At the DFT (r2SCAN) level, Y2MgAu2 in P4/mbm, tetragonal shows a conventional cell volume of 236.5 Å³, a number of atoms in the cell of 10 and a volume per atom of 23.65 Å³.

At the DFT (LDA) level, Sn3Si in Imm2, orthorhombic shows a cell volume of 483.5 Å³, a number of formula units Z of 4 and a volume per atom of 30.22 Å³.

At the AM05 level, Ge3C in P-4m2, tetragonal shows a volume of the conventional unit cell of 68.44 Å³, a number of atoms in the cell of 4 and a volume per atom of 17.11 Å³.

At the r²SCAN+rVV10 level, TaMoSe3Te in P3m1, trigonal shows a unit cell volume (Z = 1) of 136.4 Å³ and a volume per atom of 22.73 Å³.

At the PET-MAD-S 1.6 (machine-learned potential) level, Mg2Cd4ZnSe7 in R3m shows a volume of the unit cell (hexagonal axes) of 1142 Å³, a number of formula units Z of 3 and a volume per atom of 27.20 Å³.

According to DFT (r2SCAN), Y2PdAu3Al4 in P-4m2, tetragonal has a unit cell volume (Z = 1) of 191.6 Å³ and a volume per atom of 19.16 Å³.

According to DFT-PBEsol, Sc3AlN4 in P-43m has a conventional cell volume (8 atoms) of 106.0 Å³.

At the DFT-PBEsol level, AgAlGeS4 in C2, monoclinic shows a volume of the conventional unit cell of 923.4 Å³ and a number of atoms in the cell of 42.

According to r²SCAN+rVV10, Sn7Ge6Pb3 in Pm, monoclinic has a volume of the unit cell of 496.5 Å³ and a number of formula units Z of 1.

At the DFT-PBEsol level, FePtNi2 in Pmma, orthorhombic shows a conventional cell volume (8 atoms) of 95.67 Å³.

At the hybrid DFT (HSE06) level, Al2SiO5 in I41/amd, tetragonal shows a unit-cell volume (Z = 4) of 317.8 Å³.

At the DFT (r2SCAN) level, Cd7Ga3Sb3S7 in Pmm2, orthorhombic shows a volume of the conventional unit cell (20 atoms) of 527.6 Å³.

At the DFT (r2SCAN) level, KBrO2F2 in Cmcm, orthorhombic shows a cell volume of 475.0 Å³ and a number of formula units Z of 4.

According to rVV10, ZrHf2S2Se4 in P3m1, trigonal has a cell volume of 223.6 Å³ and a number of atoms in the cell of 9.

At the r²SCAN+SOC level, CsGeN in P4/nmm, tetragonal shows a unit cell volume (6 atoms) of 201.7 Å³.

According to hybrid DFT (HSE06), Ca2Sn4Se5S in Cmmm, orthorhombic has a cell volume of 638.0 Å³, a number of formula units Z of 2 and a volume per atom of 26.58 Å³.

According to DFT (r2SCAN), rhombohedral Th2Fe7 in R-3m, rhombohedral has a unit-cell volume (hexagonal axes, Z = 6) of 863.5 Å³.

At the PET-MAD-S 1.6 (machine-learned potential) level, Ba3Sc2Bi4 in C2/m, monoclinic shows a volume of the conventional unit cell of 722.6 Å³, a number of formula units Z of 2 and a volume per atom of 40.14 Å³.

At the DFT (r2SCAN) level, AlTaN2 in P63mc shows a cell volume of 84.64 Å³ and a number of atoms in the cell of 8.

According to DFT (r2SCAN), SrLaNiO4 in I4mm, tetragonal has a volume of the conventional unit cell of 180.6 Å³, a number of formula units Z of 2 and a volume per atom of 12.90 Å³.

According to PET-OMat-S (machine-learned potential), C54 titanium disilicide has a volume of the conventional unit cell (Z = 8) of 339.4 Å³ and a volume per atom of 14.14 Å³.

At the DFT (LDA) level, wurtzite magnesium telluride shows a cell volume V of 129.0 Å³, a number of formula units Z of 2 and a volume per atom of 32.26 Å³.

At the r²SCAN+U level, Na2NiO2 in Immm, orthorhombic shows a volume of the conventional unit cell (10 atoms) of 121.7 Å³.

According to DFT-PBEsol, LaLuNi6Cu4 in P6/mmm has a conventional cell volume of 163.9 Å³ and a number of atoms in the cell of 12.

At the DFT (r2SCAN) level, U3Rh4Ge4 in Cm, monoclinic shows a conventional cell volume (22 atoms) of 438.5 Å³ and a volume per atom of 19.93 Å³.

At the DFT (r2SCAN) level, TiNiCuSi2 in I-4m2, tetragonal shows a cell volume of 130.3 Å³ and a number of formula units Z of 2.

At the r²SCAN+rVV10 level, Ag2HgSnS4 in Pmn21, orthorhombic shows a volume of the conventional unit cell (16 atoms) of 388.8 Å³.

At the vdW-DF3-opt2 level, LuTeCl in Pmmn shows a volume of the unit cell (Z = 2) of 185.6 Å³ and a volume per atom of 30.94 Å³.

According to MACE-MPA-0 (machine-learned potential), CoNiSi4 in R-3m, rhombohedral has a unit cell volume (hexagonal axes, Z = 3) of 236.5 Å³.

According to BEEF-vdW, zinc-blende gallium nitride has a unit-cell volume (Z = 4) of 95.06 Å³.

According to DFT-PBEsol, Sr2In in P-62m, hexagonal has a cell volume of 346.7 Å³ and a number of formula units Z of 3.

According to DFT (r2SCAN), NbVBr6 in Fm-3m, cubic has a unit cell volume of 1112 Å³, a number of atoms in the cell of 32 and a volume per atom of 34.75 Å³.